tetragonal Ba2MnO4 (space group I4/mmm, no. 139) was studied in r²SCAN+U, where its Ba-projected ⟨ω_ph⟩ equals 119 cm^-1, its Mn-projected ⟨ω_ph⟩ equals 277 cm^-1 and its O-projected ⟨ω_ph⟩ equals 355 cm^-1.
orthorhombic Zn2SiO5 (space group Imm2, no. 44) (at 600 K) was studied in r²SCAN, where its wavenumber below which modes carry 50% of the heat in a polycrystal with 100 nm grains equals 55 cm^-1 and its wavenumber below which modes carry 90% of the heat in a polycrystal with 100 nm grains equals 119 cm^-1.
LiSeO4 (space group P-1) was studied in MACE-MPA-0+D3(BJ) (machine-learned potential), where its atomic volume equals 13 Å³/atom.
Within MS-PBEl, hexagonal Sc4SbGaN2 (space group P-6m2, no. 187) is found to have an atomic volume of 17 Å³/atom.